Simulation summary

vacancy-ordered double perovskite Tl2ZrCl6 in Fm-3m / r2SCAN+rVV10 / magnetization M 0.00 μB/atom
Li3MnScO3F2 in P3m1 / r2SCAN+U / magnetization M 0.00 μB/atom